Computed values

silver phosphide (AgP15) (P-1), nitrogen-for-phosphorus substitution (N_P), 2i site, fractional coordinates 0.37, 0.55, 0.63, growth regime where this defect forms most readily by r2SCAN+rVV10 with HSE06 band edges -> formation energy with the Fermi level at midgap 1.18 eV
orthorhombic GeS (Pnma) by r2SCAN+rVV10 -> ρ_calc 4.12 g/cm3, formation energy with respect to competing phases 20 meV per atom, cohesive energy 3.85 eV atom⁻¹; vs lab value: density = 4.2 g/cm³ (orthorhombic, B16 type), cohesive energy = 3.71 eV per atom (heats of formation)
Cu3(PO4)2 (P2_1/c) by DFT (r2SCAN) -> m* of holes at 6° from the c-axis 7.3 m_e, b-axis hole mass mh,b 17 m_e, hole mass 6° off the bc-plane normal 21 m_e
TlYS2 (R-3m), (0001) surface by r2SCAN+rVV10 (remark: may be polar) -> specific surface energy 0.9 J/m^2